crystal & space group & system & theory & result \\
\hline
Sc$_{6}$Ge$_{5}$ & #72 & - & DFT-r2SCAN & closest Sc–Ge contact distance 2.62 Å \\
Li2HgBr4 & I-42m & at 0.5 GPa & r²SCAN+D4 & frequency of the lowest Γ-point optical mode (negative values denote imaginary frequencies) 43.61 1/cm; mean electronic dielectric constant ε$_{∞}$ 3.460; isotropically averaged refractive index n(λ → ∞) 1.860; birefringence (n$_{e}$ − n$_{o}$) -0.007 \\